DFT results

At the r2SCAN meta-GGA level, the actinium silver oxide AcAgO3 (space group Pm-3m) shows a cell volume (5 atoms) of 69.50 Å³ and a volume per atom of 13.90 Å³.
At the r2SCAN meta-GGA level, the hafnium molybdenum carbide Hf2Mo2C3 (space group C2/m) shows a cell volume of 178.1 Å³ and a number of atoms in the cell of 14.